Simulation summary

K2CoSe2 [Ibam] / r2SCAN / mean atomic spin moment of cobalt including its induced spin density: 2.79 μ_B
MgFeCrO4 [Imma] / r2SCAN / mean atomic spin moment of iron including its induced spin density: 4.9 μ_B / mean atomic spin moment of chromium including its induced spin density: 2.92 μ_B
CaIrSiO6 [P-31c] / r2SCAN / mean atomic spin moment of iridium including its induced spin density: 3 μ_B
CrSnF4 [I41md] / r2SCAN+U / mean atomic spin moment of chromium including its induced spin density: 4 μ_B
HoMn4Al8 [I4/mmm] / r2SCAN (remark: With all its spins parallel, the crystal lies 25 meV per spin above this order in r2SCAN, which is far less than in the model. So its spins don't follow the model, and none of these values can be relied on) / mean atomic spin moment of manganese including its induced spin density: 2.51 μ_B
EuScSb [I4/mmm] / r2SCAN+U / mean atomic spin moment of europium including its induced spin density: 8.06 μ_B
La4Ge2Sb [I-42d] / r2SCAN / mean atomic spin moment of lanthanum including its induced spin density: 0.14 μ_B
Ho6OsO12 [R-3] / r2SCAN / mean atomic spin moment of osmium including its induced spin density: 2 μ_B
C4H8CuN2O6 [P21/c] / r2SCAN+U+rVV10 / mean atomic spin moment of copper including its induced spin density: 1 μ_B
Y6CrGe2S14 [P1] / r2SCAN / mean atomic spin moment of chromium including its induced spin density: 3.98 μ_B
FeSb2F8 [P-1] / r2SCAN+U+rVV10 / mean atomic spin moment of iron including its induced spin density: 4 μ_B
FeBr2Cl [Imm2] / r2SCAN+U+rVV10 / mean atomic spin moment of iron including its induced spin density: 5 μ_B
Li3Eu2NbN4 [C2/c] / r2SCAN+U / mean atomic spin moment of europium including its induced spin density: 6.99 μ_B
SrMnF4 [Cmc21] / r2SCAN+U / mean atomic spin moment of manganese including its induced spin density: 5 μ_B
PdCrTiO6 [P42nm] / r2SCAN / mean atomic spin moment of chromium including its induced spin density: 2 μ_B
Sr2LaIrO6 [R-3] / r2SCAN / mean atomic spin moment of iridium including its induced spin density: 1.98 μ_B